With r2SCAN+rVV10, we obtain for anti-Th3P4-type Y4Sb3 (100) (outermost layer a half layer of Sb, subsurface 2 Y) a tensile surface stress averaged over directions of 0.5 N/m. Calculations on GdSnO (101) [No. 129] (outermost layer Sn, subsurface O) with r2SCAN yield a tensile surface stress averaged over directions of 0.5 N/m. Calculations on monoclinic silver thiocyanate (10-1) (outermost layer S, subsurface C) with r2SCAN yield a tensile surface stress averaged over directions of 0.1 N/m. Calculations on the (101) surface of NaCdSb [Pnma] (ending in NaSb over Na) with r2SCAN+rVV10 yield a tensile surface stress averaged over directions of 0.3 N/m. Calculations on the (11-20) surface of BaSrZn2O2Se2 [P3m1] (ending in BaSrZn2O2Se2 over BaSrZn2O2Se2) with r2SCAN yield a tensile surface stress averaged over directions of -0.1 N/m. Calculations on SrPtAs (10-12) [No. 194] (outermost layer PtAs, subsurface 2 Sr) with r2SCAN yield a tensile surface stress averaged over directions of 0.3 N/m. With r2SCAN, we obtain for the (100) surface of BaMg3Ge2 [C2/m] (ending in Mg over Ge, Mg and Ba) a tensile surface stress averaged over directions of 0.4 N/m. Calculations on Ba2SrRuO6 (100) [No. 87] (outermost layer O, subsurface O and Ba2SrRuO2) with r2SCAN yield a tensile surface stress averaged over directions of 0.6 N/m. Calculations on MgCu2-type YNi2 (100) (outermost layer a half layer of Y, subsurface 2 Ni) with r2SCAN yield a tensile surface stress averaged over directions of 1.9 N/m. Calculations on CsKMo3O10 (011) [No. 2] (outermost layer O, subsurface O and CsO) with r2SCAN yield a tensile surface stress averaged over directions of 0.2 N/m. With r2SCAN, we obtain for Ti4N3 (201) [No. 65] (outermost layer Ti4N3, subsurface Ti4N3) a tensile surface stress averaged over directions of 4.1 N/m. With r2SCAN, we obtain for RbSbO2 (11-1) [No. 15] (outermost layer O, subsurface Sb) a tensile surface stress averaged over directions of -0.5 N/m.